According to r2SCAN shifted to the HSE06 gap, trigonal Hg3ZrS2F6 (space group P-3m1, No. 164) has a refractive index in the long-wavelength limit of 1.91, a high-frequency dielectric constant ε_∞ of 3.66, a real part of the complex refractive index at 589 nm of 1.96, a Δn (long-wavelength limit) of 0.132, a Δn(589 nm) of 0.147 and a constringence of 27.